Cu₅₆Au₁₂Si₉ (R3̄) | DFT-r2SCAN | cell volume (hexagonal axes): 2904 Å³ | number of atoms in the cell: 231 | volume per atom: 12.57 Å³
Ca₃Cr₃(AsO₄)₄ (P2₁/c) | r2SCAN+U | conventional cell volume (52 atoms): 711.4 Å³
La₆As₂Te₃S (C2/m) | r2SCAN+rVV10 | conventional cell volume: 738.7 Å³ | number of atoms in the cell: 24
alpha-lithium metaborate | DFT-r2SCAN | conventional cell volume: 147.5 Å³ | number of formula units Z: 4 | volume per atom: 9.220 Å³
BaMg5Sb4 (P-3m1) | DFT-r2SCAN | conventional cell volume: 293.1 Å³ | number of formula units Z: 1 | volume per atom: 29.31 Å³
AlAsO3 (R-3) | HSE06+D3 | unit-cell volume (hexagonal axes): 359.7 Å³ | number of formula units Z: 6
α-quartz silicon dioxide (P3₁21) | MACE-MPA-0 (machine-learned potential) | cell volume V (Z = 3): 120.4 Å³ | volume per atom: 13.37 Å³
SrMg₂Ag₃ (P6/mmm) | PET-OMat-S (machine-learned potential) | unit cell volume (Z = 1): 140.6 Å³
HfZr₂Al (Fm3̄m) | DFT-PBE | volume of the unit cell: 333.9 Å³ | number of atoms in the cell: 16
MnSn2F11 (C2) | r2SCAN+U | cell volume: 712.9 Å³ | number of formula units Z: 4
VAu₇ (Fm3̄m) | HISS | cell volume (32 atoms): 562.8 Å³ | volume per atom: 17.59 Å³
MgCd₂ZnO₄ (P3m1) | SevenNet-0 (machine-learned potential) | cell volume V: 116.8 Å³ | number of formula units Z: 1